the study of a defect (r2SCAN, along one configuration coordinate) run on wurtzite ZnO in P63mc, Cu on Zn's site finished: full width at half height of the defect luminescence band at 300 K = 0.39 eV, Huang-Rhys factor of the defect = 6.2
the study of a defect (r2SCAN, along one configuration coordinate) run on zinc indium gallium oxide (ZnInGaO₄) in #160, Fe substitutional on Ga (Fe_Ga) finished: full width at half height of the defect luminescence band at 300 K = 0.65 eV, Huang-Rhys factor of the defect = 11.2